First-principles data

Compound; Space group; System; Method; Result
Ga2Te5; I4/m; uniaxially strained by +2.25% along [100]; DFT (PBEsol); lowest optical phonon at the zone centre (negative if imaginary) 59.49 cm⁻¹
RbTlWCl6; P-31c; -; r2SCAN+U+rVV10; "energy above hull 97 meV/atom; density 4.08 g/cm³"